Calculated properties

## tetragonal UNCl in P4/nmm, at 300 K
r²SCAN results
100 × F_cubic/F_harmonic at classical thermal displacements: 12
percentage of the inverse lifetime of heat-carrying phonons due to four-phonon collisions: 7
coherence contribution to lattice thermal conductivity in percent: 2

## hexagonal CoK₆Se₄ in P6₃mc, at 300 K
r²SCAN+rVV10 results
100 × F_cubic/F_harmonic at classical thermal displacements: 28
percentage of the inverse lifetime of heat-carrying phonons due to four-phonon collisions: 8
coherence contribution to lattice thermal conductivity in percent: 18

## orthorhombic GeSeS in Pmm2, at 600 K
r²SCAN+rVV10 results
100 × F_cubic/F_harmonic at classical thermal displacements: 23
percentage of the inverse lifetime of heat-carrying phonons due to four-phonon collisions: 18
coherence contribution to lattice thermal conductivity in percent: 1

## monoclinic MnCoSeO₆ in C2/c, at 600 K
r²SCAN+U results
100 × F_cubic/F_harmonic at classical thermal displacements: 17
percentage of the inverse lifetime of heat-carrying phonons due to four-phonon collisions: 6
coherence contribution to lattice thermal conductivity in percent: 7